| formula | space group | functional | remark | result |
|---|---|---|---|---|
| Cs<sub>2</sub>SiH<sub>6</sub> | #225 | GAM | - | reciprocal of the direction-averaged inverse hole effective mass 1.978 m_0; Voigt–Reuss–Hill shear modulus 7.97 GPa; modulus of elasticity (Hill average) 20.53 GPa; C11 27.03 GPa; C12 10.57 GPa |
| HfSnMo2O10 | P-1 | r2SCAN meta-GGA | doubtful | reciprocal of the direction-averaged inverse hole effective mass 2.869 m_0 |